Computed values

When LiGaSnO4 (#91) is calculated with r2SCAN+rVV10, the net magnetic moment per formula unit is 0.00 μB. We ran HSE06 on MgBeGe2As4 (#82) and found that its net magnetic moment per formula unit is 0.00 μB.